Computed values

Ni14GaP (space group P4/mmm)
functional: DFT-r2SCAN
nearest-neighbour spacing d(Ni–Ni): 2.44 Å
shortest Ni–P distance: 2.45 Å
shortest Ni–Ga distance: 2.48 Å

Al2Te4O11 (space group P21/c)
functional: DFT-r2SCAN
shortest Te–O distance: 1.85 Å
shortest Al–O distance: 1.87 Å